crystal & space group & case & method & remark & result \\
\hline
tetragonal ZnHgS$_{2}$ & P$\bar{4}$m2, No. 115 & vacant sulfur site, in the growth that favours it most & r2SCAN with HSE06 band edges & further charges may be stable & formation energy at the VBM for charge state +2 -0.21 eV; formation energy at the VBM for charge state 0 1.13 eV \\
beta-Cs$_{2}$I$_{4}$O$_{11}$ & - & sodium substitutional on cesium, site 4e at 0.12 0.25 0.06, in equilibrium with the phases into which the crystal would decompose & r2SCAN with HSE06 band edges & - & formation energy at the VBM for charge state 0 0.82 eV; formation energy at the VBM for charge state -1 4.11 eV; formation energy at the VBM for charge state -2 6.71 eV \\
orthorhombic CaGe$_{2}$O$_{5}$ & - & vacant oxygen site, site 4f at 0 0.5 0.29, in the growth that favours it most & r2SCAN with HSE06 band edges & further charges may be stable & formation energy at the VBM for charge state +2 -5.00 eV; formation energy at the VBM for charge state +1 -1.16 eV; formation energy at the VBM for charge state 0 2.16 eV \\
orthorhombic AgYSe$_{2}$ & P2$_{1}$2$_{1}$2$_{1}$, No. 19 & magnesium substitutional on yttrium, in the growth that favours it most & r2SCAN with HSE06 band edges & - & formation energy at the VBM for charge state 0 0.90 eV; formation energy at the VBM for charge state -1 0.93 eV \\